Ti₂V₂C₃N (space group R3̄m) by DFT-PBEsol → volume of the conventional unit cell (hexagonal axes) 219.3 Å³, number of formula units Z 3
BaIn2Si3O10 (space group P21/m) by DFT-r2SCAN → unit cell volume (32 atoms) 408.3 Å³, volume per atom 12.76 Å³
Ta₆PtAl (space group Pm3̄) by DFT-r2SCAN → volume of the unit cell 138.5 Å³, number of atoms in the cell 8
Pd₅AgGa₃ (space group P6₃/mcm) by DFT-r2SCAN → cell volume V 268.9 Å³, number of atoms in the cell 18, volume per atom 14.94 Å³
FePd₆Cu₂ (space group Fmmm) by MACE-MPA-0 (machine-learned potential) → unit cell volume (36 atoms) 518.1 Å³
Ti₂Rh₂CoCuAl₂ (space group P4̄m2) by PET-OMat-S (machine-learned potential) → volume of the conventional unit cell 110.5 Å³, number of formula units Z 1
CdPd3O4 (space group Pm-3n) by DFT-r2SCAN → volume of the unit cell (Z = 2) 190.9 Å³, volume per atom 11.93 Å³
NiCN₂ (space group P6₃/mmc) by CHGNet 0.3.0 (machine-learned potential) (remark: not the ground state) → unit cell volume (Z = 2) 78.42 Å³, volume per atom 9.803 Å³